First-principles data

Formula	Space group	Method	Remark	Result
ordered BeIn0.5Ga1.5SnAs4	#81	r²SCAN	-	unit cell volume 371.0 Å³; number of atoms in the cell 16
NiCuAu	#12	r²SCAN	-	volume of the unit cell (Z = 4) 158.2 Å³
Hf2CoPd3Ge3	#38	GGA-PBEsol	-	unit cell volume (18 atoms) 280.5 Å³
ScMn2Al5	I4/mmm	PET-OMat-S (machine-learned potential)	-	unit cell volume 244.5 Å³; number of atoms in the cell 16
CsTlLi2Sn2S4	#8	PBE0	doubtful: it relaxed to a cell whose proportions differ from the given one's by over 8%	unit cell volume 579.0 Å³; number of atoms in the cell 20
CdHg4Se2Te3	#160	AM05	-	cell volume V (hexagonal axes) 979.3 Å³; number of formula units Z 3
rock-salt quicklime	#225	r²SCAN	-	unit cell volume 110.2 Å³; number of atoms in the cell 8
HfNbC2	R-3m	GGA-PBEsol	-	unit-cell volume (hexagonal axes, 12 atoms) 138.7 Å³
Mg32Si15Bi	#229	r2SCANh	-	volume of the unit cell (96 atoms) 2062 Å³
Cd6S4TeSe	#8	r2SCAN+SOC	-	unit cell volume 657.1 Å³; number of atoms in the cell 24; volume per atom 27.38 Å³
TaTiGe2Si2	#22	GGA-PBE	-	unit cell volume (24 atoms) 371.0 Å³
TaPtGa	#194	r²SCAN	-	volume of the conventional unit cell (6 atoms) 94.32 Å³
Ta2Nb3CN4	#8	PET-MAD-S 1.6 (machine-learned potential)	-	unit-cell volume (20 atoms) 219.8 Å³; volume per atom 10.99 Å³
Sm2Sb2AsTe	P4mm	r²SCAN	-	unit cell volume 167.4 Å³; number of formula units Z 1
scheelite-type sodium pertechnetate	-	r²SCAN	-	volume of the unit cell 328.3 Å³; number of atoms in the cell 24; volume per atom 13.68 Å³
NaCl-type lithium iodide	-	PBE+D3(BJ)	-	unit cell volume 205.1 Å³; number of atoms in the cell 8
Co	Fd-3m	EAM (force field)	-	unit cell volume (24 atoms) 283.3 Å³; volume per atom 11.80 Å³
Ta2Ga	#140	r²SCAN	-	cell volume V 201.0 Å³; number of formula units Z 4
Sr2Cu2MgO2Se2	#139	MACE-MPA-0 (machine-learned potential)	-	conventional cell volume 308.1 Å³; number of formula units Z 2; volume per atom 17.12 Å³
Mg8Sc15VO32	R-3m	PBE0	-	volume of the unit cell (hexagonal axes, 168 atoms) 1987 Å³
AuCd2	#225	r²SCAN	-	cell volume V 275.2 Å³; number of atoms in the cell 12
Zr3Au4	#139	r²SCAN	-	cell volume V (Z = 2) 271.9 Å³
Si5C	#156	GGA-PBE	-	conventional cell volume (6 atoms) 101.5 Å³
Ga7Bi3As2Sb2	#160	r²SCAN	-	unit cell volume (hexagonal axes, Z = 3) 1193 Å³
AlGa2PAs2	Imm2	GFN1-xTB (tight binding)	-	conventional cell volume 272.8 Å³; number of atoms in the cell 12
AgAuTe4	#13	r2SCAN+D3	-	cell volume (Z = 2) 340.3 Å³
MoRu4Al3	#123	MS0	-	cell volume (8 atoms) 108.7 Å³
HfHgS2	#166	SCAN	-	cell volume (hexagonal axes) 328.2 Å³; number of formula units Z 3; volume per atom 27.35 Å³
Hg4Se3S	P-43m	PBE+D3(BJ)	-	unit cell volume 230.6 Å³; number of atoms in the cell 8
BeHg3Te4	#38	GGA-PBEsol	-	unit cell volume (16 atoms) 499.1 Å³
Ba2CuAuN	#123	r2SCAN+rVV10	-	cell volume 119.4 Å³; number of formula units Z 1
In2Sn	#12	HSE06	doubtful: it relaxed to a cell whose proportions differ from the given one's by over 8%	unit-cell volume (12 atoms) 322.0 Å³; volume per atom 26.84 Å³